Crystal, Symmetry, Case, lab value, Functional, Result
PtYAsO, No. 129, -, -, DFT-r2SCAN, resistivity times mean free path along worst axis 414 ×10⁻¹⁶ Ω m²
PtAu2Zn8, C2/m, -, -, DFT-r2SCAN, mean Bader charge (Pt) -1.17 e; mean Bader charge (Au) -0.89 e; mean Bader charge (Zn) 0.37 e
Pb3NiDy5, No. 193, -, -, DFT-r2SCAN, mean Bader charge (Dy) 1.41 e; mean Bader charge (Ni) -1.53 e; mean Bader charge (Pb) -1.83 e
Na2MnSnCl6, R3, -, -, r²SCAN+U+rVV10, calculated least direct gap 3.73 eV; calculated band gap with spin-orbit coupling 3.51 eV
CoLaMg2Ba, No. 123, -, -, BEEF-vdW, formation energy -0.1 eV/atom
RuZr6Si2, No. 189, at the lattice parameters of Zr6RuGa2, -, OFR2, calculated band gap 0.0 eV
ScLa3O6(21-34) surface, No. 148, "outermost layer LaO, subsurface LaO and O, from the bulk band edges", -, DFT-HSE06, surface electron affinity -0.3 eV
InZnHf2, No. 123, -, -, DFT-r2SCAN, "electrons per atom (filled shells, In 5p) 2.6; band centre from the Fermi level (filled shells, In 5p) -2.90 eV"
Nd7S6Cl9, P2/c, "(010) surface, ending in 2 Cl over 2 Cl and 2 Cl", -, r²SCAN+rVV10, outer atoms move out from slab middle (Cl) -0.08 Å
Zn2PbCs2Se4, No. 12, -, -, r²SCAN+rVV10 shifted to the HSE06 gap, calculated onset above band gap 0.65 eV; onset of direct absorption at 10 per μm 3.44 eV; direct absorption at 589 nm 0.00 per μm; efficiency of an ideal solar cell 0.5 μm thick by direct absorption 6.8 %
PtIrCo, No. 107, -, -, DFT-r2SCAN, resistivity times mean free path along worst axis 16.2 ×10⁻¹⁶ Ω m²
ε-elemental iron, -, -, Fe (cubic): bulk modulus 166.93 GPa (298 K), DFT-r2SCAN, bulk modulus 321 GPa